Simulation summary

formula & symmetry & system & theory & remark & result \\
\hline
VNaK$_{2}$F$_{6}$ & R$\bar{3}$m & - & r2SCAN+U & - & band gap pressure coefficient -12.3 meV/GPa; computed volumetric deformation potential of the energy gap 0.63 eV; computed rate of change of the minimum vertical gap with the natural logarithm of volume 0.38 eV; volume scaling exponent of the magnetic moment 0.02; bulk modulus 50.7 GPa \\
Cu$_{2}$GeO$_{3}$ & Imm2 & - & r²SCAN & has imaginary modes; without LO-TO splitting & ω$_{max}$(Γ) 724 cm-1 \\
HfZrO$_{4}$ (HZO) & P2$_{1}$ & oxygen vacancy, 2a site at (0.43, 0.14, 0.37) & DD-RSH-CAM & further charges may be stable & zero-phonon line (ZPL) for hole capture at q = +1 4.25 eV; relaxation energy for hole capture in charge state +1 1.08 eV; ⟨ħω⟩ (h⁺ capture, initial q = +1) 54 meV; S (Huang–Rhys, lower bound) for h⁺ capture at q = +1 20.2; classical energy barrier for hole capture by multiphonon emission at charge +1 2.33 eV; PL peak position for radiative hole capture by the +1 charge state 3.17 eV \\
MnRhSb6 & C2/m & - & r2SCAN+rVV10 & - & volume per atom 25.6 Å^3/atom \\
CdBaGe & P6$_{3}$/mmc & electron carriers & HSE06+SOC & - & thermopower S with 1e+18 carriers/cm³ at 900 K 6 μV K⁻¹; thermopower S with 1e+19 carriers/cm³ at 900 K 2 μV K⁻¹; thermopower S with 1e+20 carriers/cm³ at 900 K -33 μV K⁻¹; thermopower S with 1e+21 carriers/cm³ at 900 K -108 μV K⁻¹ \\
AlIr$_{3}$Sc$_{4}$ & P4/mmm & 193Ir Mössbauer spectrum & r²SCAN & - & average isomer shift relative to Ir metal 1.29 mm/s \\
Ca2Ir3AlSi4 & P-4m2 & - & r²SCAN & - & density of states at the Fermi level with spin-orbit coupling 0.47 per eV per atom; cohesive energy including spin-orbit coupling 5.35 eV per atom \\
VLiTe$_{2}$ & P6$_{3}$/mmc & - & GGA-PBEsol & without LO-TO splitting & ω$_{max}$(Γ) 348 cm-1 \\
SnScCuTe$_{3}$ & Cmcm & - & r2SCAN+rVV10 & - & E above hull 46 meV atom⁻¹; cohesive energy 3.89 eV per atom; density 6.44 g/cm^3; formation energy E$_{f}$ calculated with spin–orbit coupling (SOC) -0.657 eV per atom \\
LaYO2Te & I4mm & -0.8% biaxial strain in the (001) plane & SevenNet-0 (machine-learned potential) & - & volume per atom 20.9 Å^3/atom \\
CoGd$_{7}$I$_{12}$ & P1 & - & r2SCAN+rVV10 & - & [111]-direction electron mass 18 m_e \\
Zr2Ru3Sb2 & R3m & - & r²SCAN & - & bulk modulus K 180 GPa \\
AgIr(SO4)2 & C2/m & electrons & HSE06+SOC & - & thermopower S with 1e+18 carriers/cm³ at 900 K -805 μV K⁻¹; thermopower S with 1e+19 carriers/cm³ at 900 K -607 μV K⁻¹; thermopower S with 1e+20 carriers/cm³ at 900 K -408 μV K⁻¹; thermopower S with 1e+21 carriers/cm³ at 900 K -206 μV K⁻¹ \\
orthorhombic Zn$_{2}$SnO$_{4}$ (010) [spinel (110)] covered by PbFCl-type LaSF (001) & - & - & r2SCAN+rVV10 & - & work of separation 1.14 J/m2; shortest nearest-neighbor distance across the interface 2.21 Å; interfacial dipole 0.62 eV \\
La2Ni3IrP4 & P-4m2 & - & r²SCAN & - & density of states at the Fermi level with spin-orbit coupling 0.32 per eV per atom; cohesive energy including spin-orbit coupling 5.18 eV per atom \\
Ti2Mo2Ru & I4/mmm & - & GGA-PBEsol & - & bulk modulus K 222 GPa \\
K2MgSnS4 & I-4 & - & r2SCAN+rVV10 & - & E above hull 15 meV atom⁻¹; cohesive energy 3.67 eV per atom; density 2.66 g/cm^3; formation energy E$_{f}$ calculated with spin–orbit coupling (SOC) -1.235 eV per atom \\
CoCu$_{2}$Sr$_{2}$O$_{2}$S$_{2}$ & I4/mmm & - & HSE06 & - & computed min. direct gap 2.63 eV \\
K3GdAs2S8 & C2/c & - & r2SCAN+rVV10 & - & E above hull 0.0 meV atom⁻¹; cohesive energy 3.78 eV per atom; density 3.01 g/cm^3 \\
MoNb$_{3}$Se$_{8}$ & Pm & - & HSE06 & - & computed min. direct gap 0.57 eV \\
CrYBa$_{2}$O$_{6}$ & Fm$\bar{3}$m & - & r2SCAN+U & - & per-atom electron population of the occupied Ba(5p) states 5.9; VBM-referenced center of mass of the occupied Ba 5p partial DOS -10.94 eV; per-atom electron population of the occupied Y(4d) states 1.4; VBM-referenced center of mass of the occupied Y 4d partial DOS -2.86 eV; per-atom electron population of the occupied Cr(3d) states 3.9; VBM-referenced center of mass of the occupied Cr 3d partial DOS -3.73 eV \\
TiGe$_{2}$ (titanium digermanide) & P6$_{2}$22 & - & SevenNet-l3i5 (machine-learned potential) & - & frequency of the lowest Γ-point optical mode (negative values denote imaginary frequencies) 99.27 cm-1 \\
Mg7Zn & I4/mmm & - & r²SCAN & metallic, and in good metals electrons carry most of the heat & B/G 2.66; longitudinal wave speed c$_{L}$ 5.21 km/s; v$_{t}$ 2.61 km/s; average elastic wave velocity v$_{m}$ 2.92 km/s; θ$_{D}$ 314 K; minimal lattice thermal conductivity (k$_{min}$) 0.76 W/(m·K) \\
ZnNa$_{2}$SbH & P2$_{1}$/m & - & HSE06 & - & computed min. direct gap 2.29 eV; computed band gap including spin-orbit coupling 1.83 eV; computed minimum vertical band gap in the presence of SOC 2.27 eV \\